Simulation summary

Formula & Method & Remark & p-type Schottky barrier height [eV] \\
\hline
La3V on amorphous ZrO2 & r2SCAN with HSE06 band edges & a learned potential made the glass; doubtful & 4.264 \\